{"compound": "double perovskite barium magnesium tungstate", "space_group": "Fm-3m, cubic", "method": "LDA", "calculated smallest valence-to-conduction band gap at the same k-point [eV]": 2.923}
{"compound": "AgAuI4", "space_group": "P21/c", "method": "optB86b-vdW", "volumetric mass density [g/cm3]": 6.79, "electronic DOS g(E_F) [per eV per atom]": 0.086}